{"compound": "Zn4NiP7", "space_group": "P1", "system": "far pair", "method": "HSE", "remark": "doubtful: it includes the strain energy of another functional's geometry", "pair interaction energy E_int (negative values indicate attraction) [eV]": -1.434}